Computed values

Crystal  Space group  Theory  Remark  Magnetic moment per atom [Bohr magnetons per atom]
hexagonal Cd₄Ga₂O₇  P6₃/mmc, No. 194  r²SCAN  -  0.00
monoclinic Gd(NO₃)(OH)₂  P2₁, No. 4  BEEF-vdW  in its own antiferromagnetic order  0.00